Computed values

Crystal  Symmetry  Case  Functional  Remark  Result
Cr3O8  Pnnm  -  r²SCAN with spin–orbit coupling  -  magnetic polarization J (spin only) 0.15 T
Ba6Pt2Br3Cl  C2/m  -  r²SCAN+rVV10  -  D(EF) 0.43 per eV per atom
Ba3GeI2  Fddd  -  r²SCAN+rVV10 shifted to the HSE06 gap  -  computed energy difference ΔE (absorption onset minus band gap) 0.13 eV; energy at which direct absorption first reaches 10 per micrometre 1.23 eV; direct-transition absorption coefficient α(589 nm) 19 per μm; ideal solar cell efficiency for a 0.5 μm thick absorber with direct absorption only 16.8 %
CaGeZn  P6_3/mmc  p-type carriers  r²SCAN with spin–orbit coupling  The undoped crystal's own electrons and holes change the coefficient by 10 μV/K or more up to 10²⁰ per cm³ at 300 K, up to 10²⁰ at 600 K and up to 10²⁰ at 900 K, and the second set's often at heavier doping and lower temperature too. Those values, of which some even have their sign reversed, hang on the overlap, and on giving electrons and holes the same relaxation time. r2SCAN can close a real gap. HSE06 gives these bands no gap  peak thermoelectric power factor per relaxation time at room temperature 2.1 ×10¹⁰ W/(m K² s); peak thermoelectric power factor per relaxation time at 600 K 6.0 ×10¹⁰ W/(m K² s); peak thermoelectric power factor per relaxation time at 900 K 13 ×10¹⁰ W/(m K² s)
Ba3Ca3Mo2N8  P212121  -  DFT (r2SCAN)  -  r2SCAN gap without SOC 2.64 eV
TlLaF4  Pnma  temperature: 900, bands: hse06, carriers: electrons, doping: 19  perturbation theory (r²SCAN)  -  optical dielectric constant (AMSET input) 3.1
ordered MoS0.5Se1.5  P3m1  -  rev-vdW-DF2  -  E_form -0.8 eV/atom
hafnium(IV) nitride  C2/m  aluminum-on-hafnium substitution, Wyckoff 4i, at 0.23 0 0.73 in direct coordinates  DD-RSH-CAM  -  (+3/−1) transition level above the valence band 0.81 eV; (+3/−1) transition level below the conduction band 1.18 eV
indium(III) phosphide  -  sodium hopping between interstitial positions, q = +1  RPA+ on HSE06's orbitals  -  migration energy Em for 3D transport 0.90 eV
Cu2In2Se5Zn  Cm  -  DFT (PBEsol)  without LO-TO splitting  highest phonon wavenumber at q = 0 (without LO–TO splitting) 229 cm⁻¹
As2Co2Th  P4/nmm  -  DFT (r2SCAN)  -  occupied As 4s band center relative to the Fermi level -11.93 eV; electron occupation of the 4p subshell per arsenic atom 3.5; occupied As 4p band center relative to the Fermi level -4.36 eV
BrPuS  Pmmn  -  r²SCAN+rVV10  -  effective mass of electrons in the layer plane 5.2 m_0; density of states effective mass for electrons 11 m_0; effective density of states for electrons at room temperature 9.6e+20 cm^-3; energy of the next same-spin conduction band above the lowest conduction band 0.00 eV; mh 23 m_0; effective mass of holes within the layers 15 m_0
ordered Hf0.25Zr0.75Cu  Cm  -  DFT (r2SCAN)  -  width of the hyperbolic region 0.00 eV; average interband ε₂ between 800 and 2500 nm 49
C10H7F2NO3S  P-1  -  r²SCAN+D3(BJ)  doubtful  hole conductivity effective mass (directional harmonic mean) 4.143 m_0
Br18CsErNb6  P-31c  -  r²SCAN+rVV10  4f levels left out  bandgap pressure coefficient αP -35.7 meV/GPa; computed hydrostatic deformation potential of the gap (dE_g/dlnV) 0.92 eV; computed dE_g^dir/d ln V 0.96 eV; modulus of hydrostatic compression 25.8 GPa
I-42m Cu2CdSiTe4(110) on R3m CsGeI3(11-20)  -  -  r²SCAN+rVV10  -  ideal work of separation 0.42 J m-2; minimum distance across the interface d_min 2.46 angstrom; potential step due to the interface dipole -0.08 eV
cubic Rh(111) contact to orthorhombic SrCaGe(001)  -  -  r²SCAN+rVV10 with HSE06 band edges  this method failed a lab check: a barrier's change between two metals on one substrate  electron injection barrier 0.66 eV; hole injection barrier 0.20 eV
N2TiY  R-3m  lattice fixed to that of YHfN2  PET-OMat-S (machine-learned potential)  -  lowest optical-branch frequency at the BZ center (negative for an imaginary mode) 115.4 cm⁻¹
In2IrO6  Pnnm  -  r²SCAN and HSE06  -  high-frequency dielectric constant ε∞ 6.34; lattice contribution to the static dielectric constant 14.9; refraction index 2.52; birefringence δ 0.765; normal-incidence reflectivity from ε∞ 0.186; electronic dipole polarizability 18.2 Å³ per formula unit
CoFeV6  P4/mmm  -  DFT (r2SCAN)  -  ρλ figure of merit along the worst transport axis 15.9 ×10⁻¹⁶ Ω m²; transport spin polarisation -35 %
Hf2ZrTiSe8  P2  sheet, 2 layers  HSE06+D3  -  energy of cleavage 0.3 J m-2
K4(O2)6Br  Im-3  -  DFT (r2SCAN)  -  saturation magnetic polarisation Js 0.039 T
FeSc2  I4/mmm  -  DFT (r2SCAN)  the magnetic order is undecided  maximum local moment m_max 0.37 Bohr magnetons; saturation magnetic polarisation Js 0.00 T; absolute value of the spin polarization at EF 0.00 %; energy change from FM to the most stable non-FM ordering -2.8 meV per magnetic atom
Be4MnRu  F-43m  -  DFT (r2SCAN)  -  average Bader volume of Mn 11.1 Å³; average Bader volume of Ru 23.2 Å³; average Bader volume of Be 2.6 Å³